Computed values

When KPdZrF7 (#52) is calculated with HSE06, the computed band gap is 4.05 eV.
We ran r²SCAN+U on ScAlCr2O6 (#146) and found that its incompressibility is 226 GPa.
When RbMgP (#129) (temp. 600 K) is calculated with r²SCAN+rVV10, the median group velocity v_g of the heat carriers in the most thermally resistive direction is 1.6 km s⁻¹ and the τ_median of heat carriers along the axis of smallest κ is 12 ps.
We ran r²SCAN+rVV10 on a (0001)-oriented surface of Ca9Bi3N2 (#164) (Bi termination above 3 Ca) and found that its isotropic part of the surface stress tensor (positive for tension) is 0.7 N/m.
We ran r²SCAN+U on Ni2MnGeO6 (R3) and found that its r.m.s. amplitude of thermal vibration of O along the c-axis at T = 298 K is 0.068 angstrom and its r.m.s. amplitude of thermal vibration of O transverse to the c-axis at T = 298 K is 0.062 angstrom.
When Ca2Ag2Sn (C2/c) is calculated with r2SCAN, the ε_1 at 633 nm is -7.1 and the ε_2 at 633 nm is 19.
We ran r2SCAN on Li4TaNb3O12 (R3) and found that its average on-site harmonic force constant for lithium is 48 N/m, its average on-site harmonic force constant for tantalum is 538 N/m, its average on-site harmonic force constant for niobium is 503 N/m and its average on-site harmonic force constant for oxygen is 220 N/m.
When Al on Si's site next to interstitial H in beta-Si3N4 (P63/m) is calculated with HSE06, the M_tot (q = 0) is 0 μ_B and the M_tot (q = -2) is 0 μ_B.